First-principles data

Task: estimate the r²SCAN+U result for the copper iron scandium oxide CuFeSc2O5 in P-6m2, hexagonal.
Answer: spin-spiral stabilization energy relative to the most stable collinear configuration 15.9 meV per magnetic atom and spin rotation per unit length along the spiral propagation direction 754 ° per nm